Calculations on ThAsTe (#129) with r²SCAN+rVV10 yield a unit cell volume (6 atoms) of 164.4 Å³ and a volume per atom of 27.40 Å³.

With r²SCAN, we obtain for Cu2ZnSnSe4 (CZTSe) (#38) a conventional cell volume of 370.7 Å³, a number of formula units Z of 2 and a volume per atom of 23.17 Å³.

Calculations on Li2TiSiO5 (lithium titanium silicate) (#2) with r²SCAN yield a unit cell volume (18 atoms) of 191.3 Å³ and a volume per atom of 10.63 Å³.

With LAK, we obtain for Sr3Cu2Sc2O5S2 (#139) a volume of the unit cell (Z = 2) of 442.7 Å³.